Q: What does r2SCAN give for Pt<sub>2</sub>IrZr (P4/mmm, No. 123)?
A: The shear modulus μ is 127 GPa, the E-modulus is 326 GPa, the Poisson ratio (ν) is 0.29, the D<sub>calc</sub> is 17.5 g cm⁻³, the bulk modulus B is 258 GPa and the elastic anisotropy index Aᵁ is 0.23.